Calculated properties

## orthorhombic ZrW₂TiSi₄ (space group Pmm2, No. 25)
LDA results
unit-cell volume: 121.4 Å³
number of formula units Z: 1

## La2TaPt4Si3 (space group P-4m2)
r2SCAN results
unit-cell volume: 189.8 Å³
number of atoms in the cell: 10
volume per atom: 18.98 Å³

## cubic Sn₂C (space group Fm3̄m, No. 225)
PBEsol+SOC results
unit-cell volume: 244.8 Å³
number of formula units Z: 4

## CdAu2SiSe2S2 (space group C2)
r²SCAN+rVV10 results
unit-cell volume (16 atoms): 367.7 Å³

## orthorhombic MnPb₄ (space group Fmmm, No. 69)
PBEsol results
remark: not the ground state
unit-cell volume: 559.6 Å³
number of atoms in the cell: 20
volume per atom: 27.98 Å³

## tetragonal La₂Pd₂In (space group P4/mbm, No. 127)
PBE results
unit-cell volume: 252.0 Å³
number of atoms in the cell: 10
volume per atom: 25.20 Å³

## cubic PdGa (space group Pm3̄m, No. 221)
PBEsol results
unit-cell volume: 28.83 Å³
number of formula units Z: 1

## trigonal Cr₂NbMoN₄ (space group P3m1, No. 156)
PBEsol results
unit-cell volume (Z = 1): 72.46 Å³

## tetragonal La₄Pd₂Zn₂BC (space group I4/mmm, No. 139)
r²SCAN+SOC results
unit-cell volume (20 atoms): 466.7 Å³

## CsKMgSnS4 (space group I222)
HSE06 results
unit-cell volume: 452.6 Å³
number of formula units Z: 2
volume per atom: 28.28 Å³

## tetragonal ordered Hg₀.₂₅Zn₀.₇₅Te (space group I4̄2m, No. 121)
vdW-DF3-opt1 results
unit-cell volume (16 atoms): 470.3 Å³

## Zr3MoN5 (space group P21/m)
r2SCAN results
unit-cell volume: 423.0 Å³
number of formula units Z: 4

## orthorhombic Cd₂AgBiO₄ (space group Pmc2₁, No. 26)
PBEsol results
unit-cell volume: 257.1 Å³
number of atoms in the cell: 16

## tetragonal SrCu₂(BO₃)₂ (space group I4̄2m, No. 121)
r²SCAN+U results
unit-cell volume: 540.3 Å³
number of formula units Z: 4

## In2GaAlN4 (space group Ama2)
PBE results
unit-cell volume (32 atoms): 431.3 Å³

## tetragonal GeTe (space group P4₂/ncm, No. 138)
r2SCAN results
unit-cell volume (32 atoms): 972.5 Å³

## ScTi5N6 (space group C2/m)
r2SCAN results
unit-cell volume: 233.8 Å³
number of formula units Z: 2

## orthorhombic Ca₄Ga (space group Pbcm, No. 57)
r2SCAN results
unit-cell volume: 724.8 Å³
number of atoms in the cell: 20

## D023-ZrGa₃
PBEsol results
unit-cell volume (Z = 4): 267.4 Å³

## AgInTe2 (space group I-42d)
LDA results
unit-cell volume: 505.3 Å³
number of atoms in the cell: 16
volume per atom: 31.58 Å³

## rhombohedral LiCuF₂ (space group R3̄m, No. 166)
r2SCAN results
unit-cell volume (hexagonal axes, Z = 3): 124.3 Å³

## CuCdAlS3 (space group Cm)
HSE06 results
unit-cell volume (Z = 2): 248.9 Å³

## rhombohedral KBiSe₂ (space group R3m, No. 160)
PBEsol results
unit-cell volume (hexagonal axes, Z = 3): 359.5 Å³

## orthorhombic TaNb₂W₃ (space group Amm2, No. 38)
r²SCAN+SOC results
unit-cell volume: 201.6 Å³
number of formula units Z: 2